Simulation summary

When migration of the S interstitial in SeZn (zinc-blende, neutral) is calculated with hybrid DFT (HSE06) (remark: this method missed its lab check), the barrier to long-range migration in 3D is 0.35 eV. When migration of the Ti interstitial in Si (space group #227) (diamond-cubic, neutral, unpaired electrons: 2) is calculated with hybrid DFT (HSE06), the E_mig for 3D diffusion is 1.80 eV. We ran r2SCAN on a learned potential's paths on vacancy-mediated Mn self-diffusion in L12-ordered IrMn₃ (path: the easiest) and found that its E_m is 0.92 eV. We ran RPA+ on HSE06's orbitals on migration of the Ni(Zn)–V(Zn) pair in OZn (wurtzite, -2 charge state, unpaired electrons: 2) (remark: this method missed its lab check) and found that its E_mig (within the (0 0 1) plane) is 1.03 eV. We ran DFT (r2SCAN) on migration of the Zn interstitial in O₂Zr (space group #14) (monoclinic, +2 charge state) and found that its E_mig within the (1 0 0) plane is 2.11 eV and its upper-bound migration barrier for 3D percolation is 2.24 eV. We ran DFT (r2SCAN) on migration of the Sb interstitial in GaP (zinc-blende, +1 charge state) and found that its barrier to long-range migration in 3D is 1.25 eV. When C migration by the interstitial mechanism in AlN (wurtzite, charge +2) is calculated with RPA+ on r2SCAN's orbitals (remark: this method missed its lab check), the E_mig (within the (0 0 1) plane) is 1.44 eV. When migration of the Co interstitial in O₃SrTi (tetragonal, +3 charge state, unpaired electrons: 2) is calculated with DFT (r2SCAN) (remark: If the spin changes on the way, to 4 unpaired electrons, the barrier in HSE06 could be as low as 1.76 eV; this method missed its lab check), the barrier to long-range migration in 3D is 1.83 eV. We ran DFT (r2SCAN) on migration of the Mn interstitial in O₄SiZr (space group #141) (zircon-type, neutral, unpaired electrons: 3) and found that its migration barrier height along [0 0 1] is 0.09 eV and its upper-bound migration barrier for 3D percolation is 2.97 eV. When migration of the Cu interstitial in AlLaO₃ (rhombohedral, +1 charge state) is calculated with CCSD(T) embedded in RPA+ (remark: this method missed its lab check), the barrier to long-range migration in 3D is 1.15 eV. We ran CCSD(T) embedded in RPA+ on migration of the Al interstitial in GeO₂ (α-quartz, +3 charge state) (remark: this method missed its lab check) and found that its E_mig for diffusion along [0 0 1] is 0.40 eV. We ran RPA+ on HSE06's orbitals on migration of the F interstitial in InP (zinc-blende, -1 charge state) (remark: not checked against measurements) and found that its barrier to long-range migration in 3D is 1.07 eV. When migration of the Mg interstitial in O₃Sc₂ (bixbyite, +2 charge state) is calculated with CCSD(T) embedded in RPA+ (remark: 1 of the search's elastic bands or relaxations gave no result, which could hide a lower path; this method missed its lab check), the barrier to long-range migration in 3D is 1.62 eV. We ran r2SCAN on a learned potential's paths on vacancy-mediated B self-diffusion in ω-B₂W (path: the easiest) and found that its E_m is 1.25 eV. We ran hybrid DFT (HSE06) on N migration by the interstitial mechanism in HfO2 (space group P21/c) (monoclinic, charge +3) and found that its E_mig within the (1 0 0) plane is 1.56 eV. We ran DFT (r2SCAN) on migration of the O interstitial in CaF₂ (fluorite-type, -2 charge state) (remark: In r2SCAN a form with the displaced host atom further from the guest, or the host further rearranged, lies up to 0.1 eV below the lowest compact form; this method missed its lab check) and found that its barrier to long-range migration in 3D is 1.50 eV. We ran DFT (r2SCAN) on Sn migration by the interstitial mechanism in MgO (space group Fm-3m) (rock-salt, charge +2) and found that its E_mig for 3D diffusion is 1.74 eV. When Pt migration by the interstitial mechanism in GaN (wurtzite, charge 0) is calculated with hybrid DFT (HSE06) (remark: this method missed its lab check), the E_mig (within the (0 0 1) plane) is 1.16 eV. When migration of the Be interstitial in AlAs (zinc-blende, +2 charge state) is calculated with RPA+ on HSE06's orbitals, the barrier to long-range migration in 3D is 1.01 eV. When vacancy-mediated Sr self-diffusion in layered perovskite Nb₂O₇Sr₂ (space group #36) (ion charge: 2, path: the easiest) is calculated with r2SCAN on a learned potential's paths, the E_m is 3.06 eV. When Al migration by the interstitial mechanism in SiO2 (α-quartz, charge +3) is calculated with RPA+ on HSE06's orbitals (remark: this method missed its lab check), the E_mig for diffusion along [0 0 1] is 0.18 eV. We ran RPA+ on r2SCAN's orbitals on F migration by the interstitial mechanism in BN (zinc-blende, charge -1) (remark: r2SCAN's barrier changed by -0.42 eV from the smaller supercell to the larger, so it may not be converged in the cell's size; this method missed its lab check) and found that its barrier to long-range migration in 3D is 1.20 eV. When Cu migration by the interstitial mechanism in NiCu3 (space group Pm-3m) (path: the easiest) is calculated with r2SCAN on a learned potential's paths, the E_m is 0.19 eV. When migration of the Li(Zn)–V(Zn) pair in SZn (space group #216) (zinc-blende, -3 charge state) is calculated with hybrid DFT (HSE06) (remark: The guest and the vacancy have formal charges of one sign, so they may repel, and be kept together only by the definition), the E_mig for 3D diffusion is 1.18 eV and the max. E_TS over solute jumps is 0.56 eV.